Simulation summary

| Compound | Space group | System | Method | Calculated band gap [eV] |
|---|---|---|---|---|
| C8H4N2 | P21/c | at 3 GPa | LDA | 2.88 |